Simulation summary

K2CdPH (space group P21/m); r²SCAN shifted to the HSE06 gap; refractive index at 589 nm for light polarized at 52° to a: 2.42; n(589 nm) at 34° from c: 2.65; index of refraction along b at a wavelength of 589 nm: 2.90
RbZnBe3F9 (space group P-6c2), at 300 K; r2SCAN meta-GGA; frequency below which phonons contribute 90% of κL: 369 cm^-1